According to r2SCAN+DMFT at 600 K with a fixed double counting, Fe4HfNb (F-43m, no. 216) (double counting: fixed, bands: r2scan, kelvin: 600) has a magnetic-ion contribution to the states at the poorer edge of the DMFT gap (0 if there is no gap or a wide band sets it) of 0.00 %.
According to r2SCAN+U, Mg14NiO16V (Pmmm, no. 47) has an energy above hull (E_hull) of 32 meV atom⁻¹ and a crystal density of 3.92 g/cc.
At the r2SCAN+rVV10 level, americium tribromide (Cmcm, no. 63) shows an E_f of -1.84 eV per atom.
According to r²SCAN, Ba2Pd3Sn4Ge (P-4m2) has a calculated band-gap energy of 0.00 eV.
According to r²SCAN, BaCu2S3 (Immm, no. 71) has an E_f of -0.95 eV per atom.
At the GGA-PBEsol level, ZnSiSb2 (Pna21) shows a lowest zone-centre optic mode frequency (negative when imaginary) of 38.99 cm⁻¹.
According to HSE, the Mg 2p3/2 core level of MgZn3Se4 (P-43m) has a core-level-to-VBM binding energy difference of 49.02 eV.
At the r2SCAN+rVV10 level, AgBF6 (P-1, no. 2) shows a cell volume per atom of 12.2 Å^3/atom.